DFT results

According to r2SCAN+rVV10, trigonal CdZn4Te5 [P3m1] (300 K) has a third-order force as a percentage of the second-order force for classical thermal displacements of 23, a four-phonon scattering as a percentage of all scattering of heat-carrying phonons of 24 and a percent of lattice heat conduction due to interband phonon tunneling of 3.
According to r2SCAN, tetragonal CrCo5Ga4 [P4/mmm] has an unscreened plasma frequency of 3.29 eV, a Fermi velocity vF (rms) of 3.51 ×10⁵ m/s, a resistivity–mean free path product (ρλ) of 18.8 ×10⁻¹⁶ Ω m², a minimum plasma frequency of 2.47 eV, a max. plasma freq. of 3.63 eV and a best-axis ρλ of 15.8 ×10⁻¹⁶ Ω m².
According to r2SCAN with HSE06 band edges, an O_{i} center in inverse spinel Mg2SnO4 [Imma] (remark: further charges may be stable) has a (0/+1) CTL above the VBM of 1.51 eV, a (0/+1) CTL below the CBM of 2.97 eV, a (−1/0) CTL above the VBM of 3.80 eV, a (−1/0) CTL below the CBM of 0.68 eV, a (−2/−1) CTL above the VBM of 3.95 eV and a (−2/−1) CTL below the CBM of 0.53 eV.
According to r2SCAN+U+rVV10, triclinic RbCu2SnCl8 [P-1] has a mean-field critical temperature of 288 K, a paramagnetic Curie temperature θp of 226 K, a total magnon bandwidth W_mag of 563 meV and a highest magnon speed of 31 km/s.
At the r2SCAN+D3(BJ) level, Nb2SnS3Se3 [P3m1] shows a lowest optical phonon frequency at Γ (imaginary shown as negative) of 24.17 cm⁻¹.
At the r2SCAN+SOC level, mobile holes (h⁺) in β-HfNI (remark: The undoped crystal's own electrons and holes change the coefficient by 10 μV/K or more up to 10¹⁸ per cm³ at 900 K, and the second set's often at heavier doping and lower temperature too. Those values hang on the gap, and on giving electrons and holes the same relaxation time. r2SCAN usually makes a gap too narrow. HSE06 gives these bands a gap of 1.32 eV) shows a maximum PF/τ at 300 K of 4.3 ×10¹⁰ W/(m K² s), a maximum PF/τ at 600 K of 12 ×10¹⁰ W/(m K² s) and a maximum PF/τ at 900 K of 21 ×10¹⁰ W/(m K² s).
At the HSE06 level, a (11-20)-oriented surface of hexagonal KCuSe [P63/mmc] (4.1-Å-thick slab) shows an avg. NN distance rNN of 2.542 Å, a z_max − z_min of the slab's atomic positions of 3.033 Å and a minimum nearest-neighbour distance of 2.258 Å.
According to AFQMC on cohesion (with the RPA's size correction), SrH2Cl4 [Fddd] has an atomisation energy per atom calculated with AFQMC of 3.19 eV per atom and a fraction of the cohesive energy due to electron correlation of 31 %.
According to DD-PBE0, a neutral Se_{i} center in trigonal K3BiAs6Se12 [P-3] (periodic cell with 44 atoms) has a calculated largest gap near EF of 2.265 eV and a calculated electronic gap between occupied and empty levels of 2.265 eV.
At the r2SCAN+rVV10 level, monoclinic Ba2CeUAs4 [P2/m] shows a magnitude of the Ce spin magnetic moment with spin-orbit coupling of 0.65 μB and a magnitude of the U spin magnetic moment with spin-orbit coupling of 1.71 μB.
According to r2SCAN, orthorhombic YMg2Sn3 [Cmmm] has a modulus of rigidity of 18.8 GPa, a Young modulus of 50.8 GPa, a Poisson's ratio σ of 0.35, a mass density of 5.64 g cm⁻³, a B of 57.0 GPa and a universal elastic anisotropy index of 0.90.
According to RPBE, orthorhombic BaFe2Se3 [Pnma] has a formation energy of -0.8 eV per atom.
According to r2SCAN, hexagonal TiCoGe [P-62m] has an interband ε2 at 0.5 eV of 19, an interband ε2 at 0.75 eV of 16, an interband ε2 at 1 eV of 15, an interband ε2 at 1.25 eV of 25, an interband ε2 at 1.5 eV of 26 and an interband ε2 at 2 eV of 29.
At the r2SCAN+U level, triclinic CuNi2Ti3(PO4)6 [P1] shows a μ0M of 0.14 T.
According to r2SCAN shifted to the HSE06 gap, monoclinic Ba3As2P4O16 [C2/c] has a direct optical absorption onset E_onset at 1 μm⁻¹ of 6.19 eV, a calculated optical absorption onset relative to Eg of 0.02 eV, a direct optical absorption onset E_onset at 10 μm⁻¹ of 6.48 eV, an α_direct at λ = 589 nm of 0.00 per μm and an ideal solar conversion efficiency of a 0.5 micron thick PV cell without phonon-assisted absorption of 0.0 %.
At the r2SCAN with HSE06 band edges level, a N_{O} center in cubic BaSnO3 [Pm-3m] shows a zero-phonon line for hole capture in charge state -1 of 2.30 eV, an E_rel (h⁺ capture at q = -1) of 0.86 eV, an avg. phonon energy (h⁺ capture at q = -1) of 46 meV, a Huang–Rhys factor (lower bound) for hole capture in the -1 charge state of 18.8, a crossing-point barrier for nonradiative multiphonon hole capture by the center in charge state -1 of 0.60 eV and an emission peak energy for radiative hole capture in charge state -1 of 1.44 eV.
At the r2SCAN level, Ti12Al3Sb [Pmmm] shows a worst-axis ρ0λ of 20.4 ×10⁻¹⁶ Ω m² and a spin polarization of the current of 14 %.
According to HSE06+SOC, holes in Bi2O2Se [I4/mmm] has a Seebeck coefficient at 300 K and a carrier concentration of 1e+18 cm⁻³ of 609 uV/K, a Seebeck coefficient at 300 K and a carrier concentration of 1e+19 cm⁻³ of 411 uV/K, a Seebeck coefficient at 300 K and a carrier concentration of 1e+20 cm⁻³ of 216 uV/K and a Seebeck coefficient at 300 K and a carrier concentration of 1e+21 cm⁻³ of 79 uV/K.
According to r2SCAN shifted to the HSE06 gap, monoclinic CsCN5 [P21/c] has a direct optical absorption onset E_onset at 1 μm⁻¹ of 3.61 eV, a calculated optical absorption onset relative to Eg of 0.05 eV, a direct optical absorption onset E_onset at 10 μm⁻¹ of 3.90 eV, an α_direct at λ = 589 nm of 0.00 per μm and an ideal solar conversion efficiency of a 0.5 micron thick PV cell without phonon-assisted absorption of 0.5 %.
According to rVV10, a freestanding sheet of hexagonal VSe2 [P-6m2] (3 monolayers) has a calculated E_gap of 0.0 eV.
According to PBEsol, CoIrCuZn [F-43m] has a magnetic moment of 0.5 μ_B/atom.
At the r2SCAN level, monoclinic SrTeO3 [P21/m] shows a formation energy of -2.1 eV per atom.
According to PBEsol, rhombohedral Na2TlBiI6 [R3] (remark: doubtful) has an electron effective mass of 0.68 m_e.
According to r2SCAN, tetragonal WNi2Rh [I-4m2] has an unscreened plasma frequency of 4.49 eV, a Fermi velocity vF (rms) of 3.91 ×10⁵ m/s, a resistivity–mean free path product (ρλ) of 10.1 ×10⁻¹⁶ Ω m², a minimum plasma frequency of 4.46 eV, a max. plasma freq. of 4.50 eV and a best-axis ρλ of 10.1 ×10⁻¹⁶ Ω m².
According to r2SCAN, orthorhombic LaGdO3 [Pnma] has an electron effective mass of 6.90 m_e.
At the PBEsol level, monoclinic Sr2N2Cl [C2/c] (biaxially strained by -3% in the (001) plane) (remark: without LO-TO splitting) shows a highest optical phonon frequency at Γ of 1309 cm⁻¹.
According to optB88-vdW, trigonal Ru3As2 [P-3m1] has a mean atomic volume of 16 Å³ per atom.
At the r2SCAN level, the B_{Ga}-v_{As} associate in GaAs (remark: B_Ga–v_As can rearrange into a lower defect; v_As can rearrange into a lower defect) shows an Eb (B_{Ga}[0] + v_{As}[+3] ⇌ (B_{Ga}–v_{As})[+3], isolated defects minus complex) of 0.25 eV and an Eb (B_{Ga}[0] + v_{As}[+1] ⇌ (B_{Ga}–v_{As})[+1], isolated defects minus complex) of 0.17 eV.
According to r2SCAN, recoil-free γ-ray resonance absorption by gadolinium-155 in monoclinic Gd2MnCrO6 [P21/c] has a gadolinium isomer shift δIS (rel. to source in SmPd3 matrix) of 0.55 mm/s, a Gd quadrupole interaction eQV_zz of -6.29 mm/s, a Vzz(Gd) of -14.3 ×10²¹ V/m² and a η of the EFG at Gd of 0.38.
At the r2SCAN with HSE06 band edges level, a v_{Se} center in orthorhombic Cu2ZnGeSe2S2 [Pmn21] (Δμ at the growth limit of lowest defect ΔHf) (remark: further charges may be stable) shows a formation energy (EF = Eg/2) of 1.61 eV.
According to r2SCAN, the (010) surface of Ru2Te3Se [P21] has a surface energy per unit area of 0.9 J m⁻².
According to HSE06, triclinic Cu3AuGa4Te8 [P1] has a calculated band gap including spin-orbit coupling of 0.89 eV.